{"formula": "AgSbF6 (silver(I) hexafluoroantimonate)", "sg": "Ia-3", "case": "electron transport", "xc": "HSE06 + spin-orbit coupling", "maximum S²σ/τ at 900 K for abs(S) ≥ 100 μV/K [×10¹⁰ W/(m K² s)]": 16}
{"formula": "NbCoSi", "sg": "F-43m", "xc": "GGA-PBEsol", "Voigt-Reuss-Hill Poisson ratio ν_VRH": 0.270, "longitudinal wave speed c_L in a polycrystal [km/s]": 7.234, "aggregate shear-wave velocity V_S [km/s]": 4.062, "Debye temperature from elastic constants [K]": 553.1}
{"formula": "CaCu5-type SrCu5", "sg": "P6/mmm", "xc": "r²SCAN", "T_c (μ* = 0.10) [K]": 0.00, "T_c (μ* = 0.16) [K]": 0.00}
{"formula": "Ba2PtGa", "sg": "P2_1/m", "xc": "r²SCAN", "interband ε_2 at 0.5 eV": 33, "interband ε_2 at 0.75 eV": 35, "interband ε_2 at 1 eV": 20, "interband ε_2 at 1.25 eV": 18, "interband ε_2 at 1.5 eV": 15, "interband ε_2 at 2 eV": 13}
{"formula": "warwickite-type MgGaO(BO3)", "case": "at 600 K", "xc": "r²SCAN", "lattice thermal conductivity (k_L) [W/m-K]": 4.2, "lattice thermal conductivity without isotope scattering [W/m-K]": 4.3, "κ_L at 100 nm grain size [W/m-K]": 3.3, "lattice thermal diffusivity [mm²/s]": 1.1, "isochoric heat capacity per unit volume [MJ/(m³ K)]": 3.81, "heat-capacity-weighted phonon–phonon linewidth in per cent of frequency": 4.1}
{"formula": "diamond-cubic Ge", "sg": "Fd-3m", "case": "Ga on Ge's site, in the growth that favours it most", "xc": "r2SCAN with HSE06 band edges", "defect formation enthalpy with the Fermi energy at midgap [eV]": -0.20}
{"formula": "Na6CuF12", "sg": "R-3", "xc": "r²SCAN", "m_n* parallel to the (001) plane [m₀]": 4.2, "electron effective mass along the c axis [m₀]": 3.0}
{"formula": "NaAg2TlSe2", "sg": "P-3m1", "xc": "HSE", "remark": "doubtful", "hole effective mass (harmonic mean over directions) [m₀]": 0.708}
{"formula": "rocksalt calcium monotelluride", "sg": "Fm-3m", "xc": "revPBE", "aggregate shear modulus [GPa]": 22.1, "aggregate Young's modulus [GPa]": 54.6, "Poisson's ratio of a randomly oriented polycrystal": 0.234, "second-order elastic constant C11 [GPa]": 74.1, "second-order elastic constant C12 [GPa]": 14.3, "second-order elastic constant C13 [GPa]": 14.3}
{"formula": "BaCoP2O7", "sg": "P-1", "case": "at 300 K", "xc": "r2SCAN+U", "median v_g (heat carriers, lowest-κ direction) [km/s]": 1.5, "median lifetime of heat-carrying phonons along the direction of lowest thermal conductivity [ps]": 7.6}
{"formula": "BaB2O4", "sg": "R-3c", "case": "(10-110) surface, ending in O over BO", "xc": "r²SCAN", "energy of occupied surface states above the valence band maximum [eV]": 0.84, "isotropic part of the surface stress tensor (positive for tension) [N/m]": 0.1}
{"formula": "Y3Zr", "sg": "P-6m2", "xc": "r²SCAN", "Drude plasma frequency [eV]": 2.52, "square root of the mean-square Fermi velocity [×10⁵ m/s]": 3.10, "interconnect figure of merit ρλ [×10⁻¹⁶ Ω m²]": 25.8, "minimum plasma energy ħω_p [eV]": 1.20, "largest principal value of ω_p [eV]": 2.97, "resistivity–mean free path product along the best axis [×10⁻¹⁶ Ω m²]": 18.7}